Computed values

With r2SCAN+rVV10, we obtain for I41/amd HfSiO4(101) on F-43m InSb(110) an ideal work of separation of 0.472 J/m^2, a shortest film–substrate distance of 2.38 Å and an interface dipole potential of -0.521 eV.